Simulation summary

Q: What does PET-MAD-S 1.6 (machine-learned potential) give for Au2CuTiTe4 (space group I-42m)?
A: The volume of the unit cell (Z = 2) is 464.5 Å³ and the volume per atom is 29.03 Å³.

Task: estimate the DFT (PBEsol) result for orthorhombic GaIn₂BP₄ (space group Pmm2).
Answer: volume of the unit cell (8 atoms) 160.4 Å³ and volume per atom 20.04 Å³

Task: estimate the DFT (PBEsol) result for ilmenite-type NiMnO₃.
Answer: volume of the unit cell (hexagonal axes) 270.7 Å³ and number of atoms in the cell 30

Q: What does r2SCAN meta-GGA give for Ba3MnSb2O6 (space group P-3m1)?
A: The volume of the unit cell is 208.7 Å³, the number of formula units Z is 1 and the volume per atom is 17.40 Å³.